## In2O3 (indium(III) oxide) (#12), at 10 GPa
MS2 results
computed band gap: 1.08 eV
measured: In2O3 (cubic, Ia-3) at ambient pressure: band gap = 2.8 eV

## GeNb2O6 (#160)
HSE06 results
computed band gap: 2.99 eV

## rhodium iron silicide Rh2FeSi (#139)
r2SCAN results
computed band gap: 0.00 eV

## AmS (Fm-3m)
HSE06 results
computed band gap: 0.00 eV